Calculated properties

Task: estimate the AM05 result for NbVMo$_{2}$ in P4/mmm.
Answer: DOS within ~0.2 eV of E$_{F}$ 0.664 states/eV per atom and mean Fermi velocity ⟨v$_{F}$⟩ 6.843 10⁵ m/s